Computed values

Formula; Space group; Case; Method; Remark; Result
Ag2Cr3SbS8; R-3m; at 300 K; DFT-r2SCAN; -; "median phonon MFP for thermal transport 54 nm; median group velocity of heat-carrying phonons 2.4 km s⁻¹; τ_median of heat-conducting phonons 24 ps"
Ba3Ga2N4; No. 52; holes in the valence band; r2SCAN + spin-orbit coupling; -; "thermopower at 900 K for a doping level of 1e+18 cm⁻³ 807 μV/K; thermopower at 900 K for a doping level of 1e+19 cm⁻³ 609 μV/K; thermopower at 900 K for a doping level of 1e+20 cm⁻³ 411 μV/K; thermopower at 900 K for a doping level of 1e+21 cm⁻³ 216 μV/K"
In3Ga2B2N7; No. 160; -; PET-OMAD-S (machine-learned potential); -; ΔE_f -0.09 eV/atom
NaTi2Ge2NOF18; No. 4; -; DFT-r2SCAN; -; "crystal density 3.10 g/cc; decomposition energy ΔE_d (compound minus competing phases) 13 meV atom⁻¹; crystal binding energy relative to isolated atoms 4.44 eV/atom"
Nb2MoO8; No. 1; nitrogen atom occupying an oxygen lattice site, site 1a at 0.24 0.58 0.63; r2SCAN with HSE06 band edges; further charges may be stable; "zero-phonon line (ZPL) for electron capture at q = 0 2.02 eV; lattice reorganization energy λ (e⁻ capture, initial q = 0) 0.95 eV; average vibrational quantum for electron capture by a centre of charge 0 86 meV; lower bound on the Huang–Rhys factor S for electron capture in charge state 0 11.0; PL band maximum ħω_max for radiative capture of a CBM electron in charge state 0 1.08 eV"
CuAsO4; No. 12; arsenic on the copper site, in equilibrium with the phases into which the crystal would decompose; r2SCAN+rVV10 with HSE06 band edges; further charges may be stable; "charge-state +2 formation energy (E_F at the VB maximum) -0.86 eV; charge-state +1 formation energy (E_F at the VB maximum) 0.42 eV; charge-state 0 formation energy (E_F at the VB maximum) 1.94 eV"
TiPdAg; No. 107; -; DFT-r2SCAN; -; "spectral position of the reflectivity minimum 500 nm; reflectance at the dip minimum 43 %"
NiAgSb2; No. 164; -; DFT-r2SCAN; -; V/N 20.6 Å^3/atom